crystal, space group, case, functional, remark, result
La2S2Se, R-3m, -, HSE06+BSE, doubtful, exciton binding energy (lowest direct state) 0.488 eV; first bright exciton energy EX 3.264 eV; n(589 nm) with excitonic effects 2.643
SiP2Se6, "R3, no. 146", holes in the valence band, HSE06 + spin-orbit coupling, -, maximum power factor per unit relaxation time (PF/τ) at 300 K 29 ×10¹⁰ W/(m K² s); maximum power factor per unit relaxation time (PF/τ) at 600 K 40 ×10¹⁰ W/(m K² s); maximum power factor per unit relaxation time (PF/τ) at 900 K 48 ×10¹⁰ W/(m K² s)
MnCoN2, "I-42d, no. 122", -, PET-OMat-S (machine-learned potential), without LO-TO splitting, highest-frequency Γ mode without LO–TO splitting 605 cm^-1
Ti3TaC4, "Cmmm, no. 65", -, DFT-r2SCAN, -, compression modulus 282 GPa
cubic germanium(111) contacted by hexagonal Ta3AlC2(0001), -, -, r2SCAN+rVV10 with HSE06 band edges, this method failed a lab check: a barrier's change between two metals on one substrate, n-type Schottky barrier 0.48 eV; p-type Schottky barrier 0.19 eV
Fd-3m Si(100) on Pbca PdSe2(001), -, -, r2SCAN+rVV10, -, work of interfacial separation 1.41 J/m2; d_min (film–substrate) 2.29 Å; interface dipole Δ -0.07 eV
Co4Ga3Ge, "P4/mmm, no. 123", -0.5% uniaxial strain parallel to [110], DFT-r2SCAN, -, a 2.853 Å; c lattice constant 11.49 Å; crystallographic density Dx 9.188 g/cc; mean nearest-neighbour distance 2.453 Å; shortest center-to-vertex distance in the Ga coordination polyhedron 2.458 Å; longest Ga–neighbour distance in the first coordination sphere 2.528 Å
Ca7SeBr12, R-3, -, r2SCAN+rVV10, -, atomic volume 32.5 A^3/atom